Computed values

| crystal | space group | theory | remark | result |
|---|---|---|---|---|
| Ba3B2N4 | P2_12_12_1 | HSE06 | - | volume of the unit cell 693.7 Å³; number of atoms in the cell 36 |
| ScZrMn17 | P1 | r2SCAN | - | unit cell volume (19 atoms) 293.9 Å³ |
| Ca4SrO5 | Immm | HSE06 | - | volume of the unit cell 289.6 Å³; number of formula units Z 2 |
| Ga6ScAs7 | R3m | PET-OMat-S+D3(BJ) (machine-learned potential) | - | unit-cell volume (hexagonal axes) 991.3 Å³; number of formula units Z 3 |
| C14H24Ge2 | C2/m | r2SCAN+D3(BJ) | doubtful: the cell isn't fully relaxed | unit cell volume (80 atoms) 782.2 Å³ |
| BiMn2Li5P2 | I4/mmm | r2SCAN | - | volume of the conventional unit cell 341.8 Å³; number of atoms in the cell 20 |
| Cd4S3O | P-43m | PBE+D3(BJ) | - | volume of the conventional unit cell 182.6 Å³; number of formula units Z 1 |
| Ti2MnNi5O12 | R3 | r2SCANh | - | unit-cell volume (hexagonal axes, Z = 3) 573.0 Å³ |